First-principles data

## Ni3Zn4 (P63/m)
DFT-r2SCAN results
formation energy from the elements: -0.17 eV per atom

## TlO₄Br (Pnma), Cd substitutional on Tl, 1 in 4
TPSS results
remark: doubtful: it includes the strain energy of another functional's geometry
energy of substitution: 0.88 eV

## SmMnSe₂O₆Cl (P1̄)
r²SCAN+U results
electron DOS effective mass: 4.8 mₑ
effective conduction band density of states (300 K): 2.6e+20 per cm³
energy separation to the next conduction band of the same spin: 0.20 eV
separation between the spin-up and spin-down conduction band minima: 0.01 eV
hole effective mass mh*: 11 mₑ
DOS effective mass m*_DOS (holes): 6.6 mₑ

## Bi2SbTe3 (P-3m1)
r²SCAN+rVV10 results
interband ε2 at 0.5 eV: 25
interband ε2 at 0.75 eV: 26
interband ε2 at 1 eV: 27
interband ε2 at 1.25 eV: 32
interband ε2 at 1.5 eV: 43
interband ε2 at 2 eV: 56

## Bi₄HgZnRb₄Cs₄ (C2/m)
DFT-HSE06 results
V/N: 55.1 Å^3/atom

## Sn₄Sr₁₂N₃ (P4/mmm)
DFT-r2SCAN results
formation energy from the elements: -0.75 eV per atom

## BaSi₂O₅ (C2/c)
DFT-r2SCAN results
E_hull: 0.0 meV atom⁻¹
cohesive energy Ec: 6.37 eV per atom
density: 3.72 g/cm³
experiment: BaSi2O5 (Pnma): density 3.73 g/cm³ (given as specific gravity)

## SnMnRb₂S₄ (I4̄)
r²SCAN+rVV10 shifted to the HSE06 gap results
no(589 nm): 2.27
refractive index at 589 nm for light polarized along c: 2.12

## Pt₃Hf₂Mg (Imma)
DFT-r2SCAN results
PDOS(EF) of hafnium 5d orbitals per eV per atom of Hf: 0.71
PDOS(EF) of platinum 5d orbitals per eV per atom of Pt: 0.27

## YTa6Sn6 (P6/mmm)
DFT-r2SCAN results
Drude plasma energy ħΩ_p: 2.41 eV
Fermi velocity vF (rms): 5.25 ×10⁵ m/s
product of resistivity and mean free path: 46.9 ×10⁻¹⁶ Ω m²
minimum plasma energy ħω_p: 1.70 eV
largest principal value of ωp: 2.69 eV
ρ × λ (best axis): 38.4 ×10⁻¹⁶ Ω m²

## Ag₃K₃As₂ (R3̄m), Se substitutional on As, in the growth that favours it most
r²SCAN+rVV10 with HSE06 band edges results
remark: further charges may be stable
energy of defect formation with the Fermi level at the gap centre: 0.87 eV

## Rb₂GeAs₂Se₆ (P3̄)
r²SCAN+rVV10 results
formation energy from the elements: -0.59 eV per atom